formula; space group; functional; result
CoInAs; No. 31; r2SCAN; "shear modulus 33.1 GPa; Young's modulus 89.2 GPa; Poisson ratio 0.35; density 7.25 g/cm³; hydrostatic bulk modulus 95.8 GPa; universal anisotropy index 5.7"
δ-BiBO; -; r2SCAN; "shear modulus 116 GPa; Young's modulus 279 GPa"
C₄H₇NO₂S; No. 19; r2SCAN+rVV10; "shear modulus 9.5 GPa; Young's modulus 24.6 GPa; Poisson ratio 0.29; density 1.67 g/cm³; hydrostatic bulk modulus 19.2 GPa; universal anisotropy index 0.39"
NbVMn₄; No. 216; r2SCAN; "shear modulus 81.6 GPa; Young's modulus 192 GPa; Poisson ratio 0.17; density 7.29 g/cm³; hydrostatic bulk modulus 98.2 GPa; universal anisotropy index 0.02"
potassium silver trifluoride (KAgF₃); No. 62; r2SCAN; "shear modulus 14.8 GPa; Young's modulus 40.4 GPa; Poisson ratio 0.36; density 4.21 g/cm³; hydrostatic bulk modulus 47.4 GPa; universal anisotropy index 0.94"
LaCoGa₆; No. 123; r2SCAN; "shear modulus 43 GPa; Young's modulus 113 GPa"
LaY₃Ru; No. 8; r2SCAN; "shear modulus 15.8 GPa; Young's modulus 42.0 GPa; Poisson ratio 0.33; density 5.72 g/cm³; hydrostatic bulk modulus 37.7 GPa; universal anisotropy index 2.7"
Tm₂Mn₁₂InSn₁₁; No. 187; r2SCAN; "shear modulus 49 GPa; Young's modulus 115 GPa"
Mg₃Sn₂; No. 167; r2SCAN; "shear modulus 16.3 GPa; Young's modulus 43.9 GPa; Poisson ratio 0.34; density 4.11 g/cm³; hydrostatic bulk modulus 46.9 GPa; universal anisotropy index 7.4"
Mn₃Pt₇; No. 12; r2SCAN; "shear modulus 85 GPa; Young's modulus 224 GPa"
Ba2VO2F5; P-1; r2SCAN; "shear modulus 17.9 GPa; Young's modulus 47.7 GPa; Poisson ratio 0.33; density 4.70 g/cm³; hydrostatic bulk modulus 42.6 GPa; universal anisotropy index 3.4"
CaPdAs; No. 109; r2SCAN+rVV10; "shear modulus 31 GPa; Young's modulus 82 GPa"
Gd₂W₂O₉; No. 14; r2SCAN+U; "shear modulus 58 GPa; Young's modulus 153 GPa"
LiMg₃Rh₂; No. 164; r2SCAN; "shear modulus 43 GPa; Young's modulus 110 GPa"
CuCrV₄O₁₂; No. 5; r2SCAN+U; "shear modulus 33.8 GPa; Young's modulus 88.0 GPa; Poisson ratio 0.30; density 3.61 g/cm³; hydrostatic bulk modulus 73.4 GPa; universal anisotropy index 0.23"
InSnTe2; R-3m; r2SCAN+rVV10; "shear modulus 16.9 GPa; Young's modulus 45.3 GPa; Poisson ratio 0.34; density 6.62 g/cm³; hydrostatic bulk modulus 47.5 GPa; universal anisotropy index 1.4"